{"compound": "wurtzite aluminum nitride", "space_group": "P63mc, No. 186", "system": "V_N-S_N pair", "method": "HSE06 hybrid DFT", "remark": "S_N–v_N(+4) may not be converged", "transition level ε(+4/+3) measured from the VBM [eV]": 0.42, "transition level ε(+4/+3) measured down from the CBM [eV]": 5.18}
{"compound": "α-quartz silica", "system": "at 1.5 GPa", "method": "r2SCAN meta-GGA", "G_Hill [GPa]": 44.09, "aggregate Young's modulus Y (VRH) [GPa]": 100.2, "C11 [GPa]": 90.01, "C12 [GPa]": 18.79, "C13 [GPa]": 19.52, "experiment": "SiO2 (alpha quartz, P3121) at ambient pressure: C13 = 11.91 GPa (single crystal); SiO2 (quartz, P3121) at ambient pressure: shear modulus = 45 GPa, Young's modulus = 76 GPa (single crystal, whisker, along whisker axis), C12 = 7.04 GPa (single crystal); SiO2 (α-quartz, P3121) at ambient pressure: C11 = 86.05 GPa (single crystal, 298 K)"}
{"compound": "cubic Ag2LiGaF6", "space_group": "Fm-3m, No. 225", "system": "fixed K2LiGaF6 cell", "method": "r2SCAN meta-GGA", "remark": "without LO-TO splitting", "top zone-centre optical mode [cm⁻¹]": 535}
{"compound": "hexagonal Ba2Au7Zn12", "space_group": "P-6, No. 174", "method": "r2SCAN meta-GGA", "PDOS(E_F) of barium 5d orbitals per eV per atom of Ba": 0.50, "PDOS(E_F) of gold 5d orbitals per eV per atom of Au": 0.047, "PDOS(E_F) of zinc 3d orbitals per eV per atom of Zn": 0.005}
{"compound": "orthorhombic Ag2SnTeS2", "space_group": "Cmc21, No. 36", "method": "r2SCAN meta-GGA", "electron-phonon coupling strength calculated with r2SCAN at a hole concentration of 0.1 per atom": 0.43, "logarithmic average phonon frequency ω_log at 0.1 holes per atom in r2SCAN [meV]": 6.6, "superconducting T_c from an anisotropic r2SCAN calculation at a hole concentration of 0.1 per atom [K]": 0.4, "r2SCAN superconducting transition temperature at a doping of 0.1 holes per atom [K]": 0.4}
{"compound": "Ti4As3", "space_group": "I-43d", "system": "(411) surface", "method": "r2SCAN meta-GGA", "surface energy per unit area [J m⁻²]": 1.40}
{"compound": "hexagonal Y2ZrCu6", "space_group": "P6/mmm, No. 191", "method": "r2SCAN meta-GGA", "remark": "metallic, and in good metals electrons carry most of the heat", "Pugh's ratio B/G": 4.34, "longitudinal wave velocity [km s⁻¹]": 4.26, "transverse sound velocity [km s⁻¹]": 1.79, "average acoustic velocity [km s⁻¹]": 2.02, "Debye temperature T_D [K]": 234, "minimum lattice contribution to the thermal conductivity [W/m-K]": 0.66}
{"compound": "monoclinic Sc8C2N3", "space_group": "C2/m, No. 12", "system": "B_C defect, site fraction 1/4", "method": "HSE06 hybrid DFT", "remark": "doubtful: the average over energy may be far from the value at the Fermi level itself, and can even change the other way", "density of states within about 0.4 eV of the Fermi energy [states/eV per atom]": 0.240}
{"compound": "trigonal ScAlN2", "space_group": "P3m1, No. 156", "method": "G0W0+BSE", "binding energy of the first direct exciton [eV]": 0.325, "refractive index at λ = 589 nm from the Bethe–Salpeter equation": 2.523}
{"compound": "tetragonal MoNi2Al", "space_group": "P4/mmm, No. 123", "method": "MACE-MPA-0 (machine-learned potential)", "remark": "without LO-TO splitting", "top zone-centre optical mode [cm⁻¹]": 286}
{"compound": "orthorhombic Na2NpTeO7", "space_group": "Ama2, No. 40", "method": "r2SCAN meta-GGA", "6d orbital population per Np atom (occupied states)": 1.6, "normalized first moment of the occupied Np 6d projected density of states about the VBM [eV]": -3.94, "5f orbital population per Np atom (occupied states)": 3.6, "normalized first moment of the occupied Np 5f projected density of states about the VBM [eV]": -1.79, "5s orbital population per Te atom (occupied states)": 0.7, "normalized first moment of the occupied Te 5s projected density of states about the VBM [eV]": -9.72}
{"compound": "Sr2Cu2ZrSe5", "space_group": "C2/m", "system": "at 300 K", "method": "r2SCAN meta-GGA", "median group velocity of heat-carrying phonons along the direction of lowest thermal conductivity [km s⁻¹]": 1.3, "median lifetime of phonons carrying heat along the worst-conducting direction [ps]": 9.4}